Computed values

## NdPt4Ge12 in Im-3
DFT-r2SCAN results
remark: 4f moments left out
net magnetic moment: 0.00 μB per formula unit

## Sr3Fe2O5Br2 in I4/mmm
r2SCAN+U+rVV10 results
magnetic moment: 0.00 μB per formula unit

## sodium iron oxide Na<sub>3</sub>Fe<sub>5</sub>O<sub>8</sub> in P-4
r2SCAN+rVV10 results
total magnetic moment: 3.00 μB/formula unit

## CoPtNi in Imm2
DFT (LDA) results
total spin moment: 2.83 μB/formula unit

## Ga<sub>4</sub>As<sub>2</sub>Se<sub>3</sub> in Imm2
DFT-HSE06 results
net moment per formula unit: 0.00 μB

## sodium yttrium selenide NaYSe<sub>2</sub> in R-3m
r2SCAN+rVV10 results
total magnetic moment: 0.00 μB per formula unit

## scandium vanadium oxide ScVO<sub>3</sub> in R3c
PBEsol+U results
remark: another spin order may be lower
total magnetic moment: 2.0 μB per formula unit

## sodium copper fluoride NaCuF<sub>4</sub> in C2/m
DFT-r2SCAN results
magnetic moment: 0.00 μB per formula unit

## BaPd intermetallic in Pm-3m
DFT-r2SCAN results
net moment: 0.00 μB per formula unit

## RbCuO2 in Pmmm
r2SCAN+rVV10 results
magnetic moment: 0.00 μB/formula unit

## Ta<sub>9</sub>B<sub>16</sub>N<sub>25</sub> in P3
DFT-r2SCAN results
net magnetic moment: 1.40 μB/formula unit

## strontium beryllium oxide SrBe<sub>9</sub>O<sub>10</sub> in P3
DFT-r2SCAN results
net magnetic moment per formula unit: 0.00 μB